Calculations on TaWMo in Fmm2, #42 with r2SCAN yield a NN W–Mo separation of 2.70 Å and a NN Ta–Mo separation of 2.78 Å.
With PET-OMat-S (machine-learned potential), we obtain for Pd4AuGaP in P4/mmm an atomic volume of 15.6 Å³/atom.
With evGW0@r2SCAN, we obtain for GaAlBP3 in P3m1, #156 (+1.5% biaxial strain in the (0001) plane, other dimensions held) a theoretical band gap of 1.98 eV.
With r2SCAN+rVV10, we obtain for IrSbSe4 in C2/m (at 300 K) a phonon frequency below which 50% of the heat is carried of 59 cm-1 and a phonon frequency below which 90% of the heat is carried of 114 cm-1.
With r2SCAN+rVV10 with HSE06 band edges, we obtain for zinc gallate (110) deposited on silver phosphate (110) a valence band offset ΔE_v (positive if lower in the substrate) of -2.49 eV and a conduction band offset ΔE_c (positive if lower in the substrate) of 0.16 eV.
Calculations on pyrochlore Mn2In2O7 with r2SCAN+U yield a net magnetic moment μ of 0.55 μB per atom.
Calculations on the B_Ge-Bi_Ge complex in diamond-cubic germanium with HSE06 yield an association energy (B_Ge⁻ + Bi_Ge⁺ → (B_Ge-Bi_Ge)⁰, > 0 is attractive) of 0.41 eV.
With r2SCAN, we obtain for Ni5Ir2Al5Si3 in R3m, #160 (no spin) a theoretical band gap of 0.00 eV.
Calculations on PbTiO4 in Pca2_1, #29 with r2SCAN+rVV10 yield a volumetric mass density of 7.65 g cm⁻³, an energy relative to the most stable decomposition products of 23 meV/atom and a cohesive energy per atom of 5.42 eV/atom.
Calculations on calcium metatantalate in C2/m, #12 with r2SCAN yield a net magnetic moment μ of 0.00 μB per atom.
With r2SCAN with HSE06 band edges, we obtain for vanadium on the Zn site in BaLa2ZnS5 in I4/mcm, #140 (in the growth that favours it most) (remark: further charges may be stable) a formation energy with the Fermi level at midgap of 0.37 eV.
With Stillinger-Weber (force field), we obtain for Cd2Zn2STe3 in Amm2, #38 an arithmetic mean of the Voigt and Reuss shear moduli of 23.81 GPa, an isotropic Young's modulus in the Voigt–Reuss–Hill (VRH) scheme of 62.73 GPa, a ν (Hill average) of 0.317, an aggregate compressional wave velocity V_P of 3.991 km/s, a speed of sound (shear waves, polycrystal) of 2.065 km/s and a Debye temperature Θ_D from the average sound velocity of 224.9 K.
Calculations on AuSiP in R3m, #160 (temperature: 300) with Boltzmann equation in PET-MAD, on a structure that the potential relaxed and DFT didn't yield a Tr(κ_L)/3 at 300 K (BTE, ML interatomic potential) of 22.97 W m-1 K-1, a highest principal lattice thermal conductivity at 300 K from the Peierls–Boltzmann equation with a machine-learned force field of 23.81 W m-1 K-1, a min. principal κ_L (300 K, BTE, MLIP) of 22.54 W m-1 K-1, a κ_ph anisotropy ratio (max/min, 300 K, MLFF + BTE) of 1.06, an average isotopically pure lattice thermal conductivity at 300 K (BTE, machine-learning potential) of 23.19 W m-1 K-1 and an average phonon broadening relative to mode frequency at 300 K from the BTE with a machine-learning force field of 3.90 %.
Calculations on an YCuOSe(102) slab in P4/nmm, #129 (top layer CuO, then Se, from the bulk band edges) with HSE06 yield a surface ionization potential (IP) of 4.87 eV.
Calculations on Cs2SiCl6 in Fm-3m, #225 with AFQMC on cohesion (against r2SCAN+rVV10) yield an AFQMC correction to the cohesive energy of 0.00 eV/atom.
Calculations on rhombohedral barium titanate (11-20) on cubic hafnium oxide (110), lattice match 2 with r2SCAN+rVV10 yield a work of separation W_sep of 1.99 J/m2, a shortest distance across the interface of 1.92 Å and a dipole-induced potential shift at the interface of -0.0676 eV.